Formula  Symmetry  Functional  Remark  Result
HgZnSe2 (mercury zinc selenide)  R3m  r2SCAN+rVV10  -  net magnetic moment 0.00 μB per formula unit
MgCuVF6  P-31c  r²SCAN  another spin order may be lower  total spin moment per formula unit 2.00 μB
SnF2  P42/mnm  r²SCAN  -  magnetic moment 0.00 μB per formula unit
intermetallic Ca5LaCu16Al7  I4mm  BEEF-vdW  -  total magnetic moment per formula unit 0.00 μB
Fe3Ni  R-3m  HSE06  -  net magnetic moment 9.61 μB per formula unit
TaVO5 (tantalum vanadium oxide)  Pnma  r2SCAN+rVV10  -  magnetic moment 0.00 μB/formula unit
La2Fe4RhB4 (lanthanum iron rhodium boride)  Fmmm  AM05  another spin order may be lower  magnetic moment per formula unit 2.54 μB
antiperovskite Mn3GaC  Pm-3m  r²SCAN  other calculations of this phase find no net moment  magnetic moment per formula unit 9.68 μB
GeK2Te5Y2  R3m  r2SCAN+rVV10  -  net magnetic moment 0.00 μB/formula unit
KTiF2BrCl  I4/mmm  BLYP  another spin order may be lower  net magnetic moment 1.00 μB/formula unit
MnFe2Si (manganese iron silicide)  Fm-3m  MS-B86bl  other calculations of this phase find no net moment  magnetic moment 3.0 μB per formula unit
Ti4MoCu3  P4/mmm  LDA  other calculations of this phase find no net moment  magnetic moment 1.54 μB per formula unit
Ba2F24PV3  R-3  HSE06  -  total spin moment 0.00 μB per formula unit
intermetallic Os2Ga5Al  Cmm2  r²SCAN  -  total magnetic moment 0.00 μB per formula unit
F15O17Te8  P-1  HSE06  -  total spin moment per formula unit 0.00 μB
spinel CrCuS4Ti  Imma  LDA  other calculations of this phase find no net moment  net magnetic moment 2.75 μB/formula unit